First-principles data

Calculations on elemental selenium (space group P3_121, trigonal) with PBE+D3 yield a unit cell volume (3 atoms) of 77.61 Å³. Calculations on rock-salt GeSe (space group Fm-3m) with SCAN yield a unit-cell volume (8 atoms) of 177.5 Å³. Calculations on Hg8SeTe7 (space group R3m, rhombohedral) with Stillinger-Weber (force field) yield a unit cell volume (hexagonal axes) of 1582 Å³ and a number of formula units Z of 3. Calculations on Zr4MgSr3O12 (space group P-42m, tetragonal) with rigid-ion Morse (force field) yield a conventional cell volume of 275.4 Å³, a number of atoms in the cell of 20 and a volume per atom of 13.77 Å³. Calculations on InCuY2 (space group P4/mmm, tetragonal) with BEEF-vdW yield a unit cell volume (4 atoms) of 96.70 Å³. Calculations on ZnAgAu2 (space group Pm, monoclinic) with PET-OMAD-S (machine-learned potential) yield a volume of the conventional unit cell of 64.49 Å³ and a number of atoms in the cell of 4. Calculations on Sn2Ge2SeTe3 (space group Pm, monoclinic) with rev-vdW-DF2 yield a unit cell volume of 230.4 Å³ and a number of formula units Z of 1. With r²SCAN+rVV10, we obtain for MoZn7Mg24Te32 (space group P-42m, tetragonal) a unit cell volume of 2060 Å³ and a number of atoms in the cell of 64. Calculations on AcRbSbH (space group P4/nmm, tetragonal) with r²SCAN+rVV10 yield a conventional cell volume of 257.9 Å³, a number of formula units Z of 2 and a volume per atom of 32.24 Å³. With PET-MAD-S 1.6 (machine-learned potential), we obtain for NbWCN (space group Pmm2, orthorhombic) a unit cell volume (8 atoms) of 86.11 Å³. With PET-OMat-S+D3(BJ) (machine-learned potential), we obtain for Hg2Cd5STe6 (space group Cm, monoclinic) a unit cell volume (28 atoms) of 931.8 Å³. Calculations on InGa2Se2 (space group R3m) with DFT-HSE06 yield a unit cell volume (hexagonal axes) of 352.7 Å³, a number of atoms in the cell of 15 and a volume per atom of 23.52 Å³. Calculations on Cd3ScC (space group Pm-3m, cubic) with DFT-PBE yield a volume of the unit cell of 100.5 Å³ and a number of formula units Z of 1. Calculations on In2AlN2As (space group P3m1) with AM05 yield a unit cell volume of 212.9 Å³, a number of atoms in the cell of 12 and a volume per atom of 17.74 Å³. Calculations on Li2Na2OTe (space group R-3m, rhombohedral) with DFT-PBE yield a unit cell volume (hexagonal axes, 18 atoms) of 379.2 Å³. Calculations on NiAs-type PbPt with PET-OMat-S (machine-learned potential) yield a unit cell volume (4 atoms) of 92.98 Å³ and a volume per atom of 23.25 Å³. With r²SCAN+rVV10, we obtain for RhInO3 perovskite a volume of the conventional unit cell of 218.6 Å³, a number of formula units Z of 4 and a volume per atom of 10.93 Å³. Calculations on MnLiF3 (space group R3c, rhombohedral) with r²SCAN+U yield a unit cell volume (hexagonal axes) of 329.1 Å³, a number of atoms in the cell of 30 and a volume per atom of 10.97 Å³. With BEEF-vdW, we obtain for Rh3W (space group P6_3/mmc, hexagonal) a unit cell volume (Z = 2) of 116.1 Å³. With SG4, we obtain for Pt2Ir2Pb4C3N (space group Fmmm, orthorhombic) a conventional cell volume of 885.1 Å³, a number of formula units Z of 4 and a volume per atom of 18.44 Å³. Calculations on Ga2Fe (space group Fddd, orthorhombic) with DFT-r2SCAN yield a conventional cell volume of 327.4 Å³ and a number of atoms in the cell of 24. With DFT-PBEsol, we obtain for SnSi7 (space group P-4m2, tetragonal) a unit cell volume of 172.8 Å³ and a number of formula units Z of 1. Calculations on Ag2ClBr (space group Amm2) with DFT-PBEsol yield a conventional cell volume of 169.2 Å³ and a number of formula units Z of 2. Calculations on U2Pt2Sn (space group P4/mbm) with CHGNet 0.3.0 (machine-learned potential) yield a cell volume (10 atoms) of 221.4 Å³. With r²SCAN+rVV10, we obtain for Ga5W2 (space group P4/mbm, tetragonal) a volume of the unit cell of 220.8 Å³ and a number of formula units Z of 2. Calculations on OsPa (space group Pm-3m, cubic) with DFT-r2SCAN yield a unit cell volume of 40.44 Å³ and a number of formula units Z of 1. Calculations on B4P2AsSb (space group Pmm2, orthorhombic) with GFN1-xTB (tight binding) yield a unit cell volume (8 atoms) of 106.3 Å³. With DFT-r2SCAN, we obtain for In2MgCa (space group Fm-3m, cubic) a cell volume of 403.7 Å³, a number of formula units Z of 4 and a volume per atom of 25.23 Å³. With DFT-r2SCAN, we obtain for BeAl2SiN4 (space group I-4) a unit cell volume of 149.8 Å³ and a number of atoms in the cell of 16. Calculations on PdRb2N2O4Cl2 (space group Cmce, orthorhombic) with DFT-PBEsol yield a unit cell volume (Z = 4) of 883.5 Å³. With SevenNet-0 (machine-learned potential), we obtain for Al5PAsSb3 (space group R3m, rhombohedral) a unit cell volume (hexagonal axes) of 799.2 Å³ and a number of formula units Z of 3. With PET-MAD-S 1.6 (machine-learned potential), we obtain for InH2F (space group P4/mmm, tetragonal) a unit cell volume of 60.12 Å³, a number of formula units Z of 1 and a volume per atom of 15.03 Å³.